Calculations on rhombohedral Cl4Na6O (space group R-3c) with r2SCAN meta-GGA yield an electron effective mass m_n* (density of states) of 0.42 mₑ, an effective conduction band density of states (300 K) of 6.8e+18 cm^-3, an energy separation to the next conduction band of 2.30 eV, a hole effective mass m_h* of 2.8 mₑ, an effective hole mass for density of states calculations of 11 mₑ and a VB effective density of states at 300 K of 8.9e+20 cm^-3.